crystal; symmetry; functional; cell volume V [Å³]; number of atoms in the cell
Y2PtCuAl4; Amm2; r²SCAN+SOC; 295.8; 16